formula, symmetry, functional, formation energy [eV per atom]
Cd4P2I3, No. 61, r²SCANh, -0.49
InGa4N3Sb2, No. 44, DFT (PBEsol), -0.07